{"compound": "intermetallic Ca3Fe4Sn13", "space_group": "Pm-3n", "system": "double counting: fixed, bands: r2scan, kelvin: 600", "method": "r²SCAN+DMFT at 600 K with a fixed double counting", "relative DMFT spectral weight of the magnetic ions at the poorer gap edge (taken as 0 for no gap or a gap set by a wide band) [%]": 0.00, "electronic heat capacity coefficient by DMFT [mJ/(mol K²)]": 108}
{"compound": "intermetallic V3Rh2", "space_group": "I4/mmm", "system": "double counting: fixed, bands: pbesol, kelvin: 600", "method": "PBEsol+DMFT at 600 K with a fixed double counting", "relative DMFT spectral weight of the magnetic ions at the poorer gap edge (taken as 0 for no gap or a gap set by a wide band) [%]": 0.00, "electronic heat capacity coefficient by DMFT [mJ/(mol K²)]": 16.5}
{"compound": "tantalum gallium carbide (Ta5Ga2C3)", "space_group": "R-3m", "method": "r²SCAN+DMFT at 600 K with a fixed double counting", "relative DMFT spectral weight of the magnetic ions at the poorer gap edge (taken as 0 for no gap or a gap set by a wide band) [%]": 0.00, "electronic heat capacity coefficient by DMFT [mJ/(mol K²)]": 5.3}
{"compound": "intermetallic TiVZn4", "space_group": "F-43m", "system": "double counting: fixed, bands: r2scan, kelvin: 600", "method": "r²SCAN+DMFT at 600 K with a fixed double counting", "relative DMFT spectral weight of the magnetic ions at the poorer gap edge (taken as 0 for no gap or a gap set by a wide band) [%]": 0.00, "electronic heat capacity coefficient by DMFT [mJ/(mol K²)]": 27.0}
{"compound": "hafnium titanium carbide (HfTi2C3)", "space_group": "P-3m1", "system": "double counting: fixed, bands: r2scan, kelvin: 600", "method": "r²SCAN+DMFT at 600 K with a fixed double counting", "relative DMFT spectral weight of the magnetic ions at the poorer gap edge (taken as 0 for no gap or a gap set by a wide band) [%]": 0.00, "electronic heat capacity coefficient by DMFT [mJ/(mol K²)]": 1.8}
{"compound": "hafnium titanium carbide (Hf4TiC5)", "space_group": "I4/m", "method": "PBEsol+DMFT at 600 K with a fixed double counting", "relative DMFT spectral weight of the magnetic ions at the poorer gap edge (taken as 0 for no gap or a gap set by a wide band) [%]": 0.00, "electronic heat capacity coefficient by DMFT [mJ/(mol K²)]": 3.24}
{"compound": "intermetallic TiV", "space_group": "Pm-3m", "system": "double counting: fixed, bands: pbesol, kelvin: 600", "method": "PBEsol+DMFT at 600 K with a fixed double counting", "relative DMFT spectral weight of the magnetic ions at the poorer gap edge (taken as 0 for no gap or a gap set by a wide band) [%]": 0.00, "electronic heat capacity coefficient by DMFT [mJ/(mol K²)]": 26.2, "experiment": "V0.5Ti0.5 (alloy, bcc, Im-3m): Sommerfeld coefficient 10.8 mJ/(mol K²) (normal state)"}
{"compound": "Al6Cr8Th3YC6", "space_group": "Cm", "system": "double counting: fixed, bands: pbesol, kelvin: 600", "method": "PBEsol+DMFT at 600 K with a fixed double counting", "relative DMFT spectral weight of the magnetic ions at the poorer gap edge (taken as 0 for no gap or a gap set by a wide band) [%]": 0.00, "electronic heat capacity coefficient by DMFT [mJ/(mol K²)]": 98}